NaLiCO$_3$ (sodium lithium carbonate) [P1], (010) surface, Li-terminated, with Li and O beneath, from the bulk band edges / r2SCAN / surface ionization potential 5.36 eV
Ga$_4$GeSb$_2$Te [I$\bar{4}$2m], (110) surface, terminated by a half layer of Sb, with Ga beneath, from the bulk band edges / HSE06 / surface ionization potential 5.23 eV
Mg$_3$Ta$_2$O$_8$ [C2/c], (001) surface, Mg-terminated, with O beneath, from the bulk band edges / r2SCAN / surface ionization potential 7.75 eV
monoclinic wolframite-type CuWO4 [P2/c], (110) surface, ending in O over O, from the bulk band edges / HSE06 / surface ionization potential 9.14 eV
Li3TaO4 [Pmn21], (230) surface, ending in LiO (out of Li3TaO4) over Li2TaO3 (out of Li3TaO4) and Li3TaO4, from the bulk band edges / HSE06 / surface ionization potential 7.58 eV
Ba$_{12}$Cl$_5$F$_{19}$ [P$\bar{6}$2m], (11$\bar{2}$0) surface, Cl$_2$F-terminated, with 2 F beneath, from the bulk band edges / HSE06 / surface ionization potential 8.14 eV
PN2H [P212121], (010) surface, ending in H over N and N, from the bulk band edges / r2SCAN / surface ionization potential 7.60 eV
ε-indium(II) selenide, two-dimensional crystal, 2 ML / HSE06@PBE / surface ionization potential 6.02 eV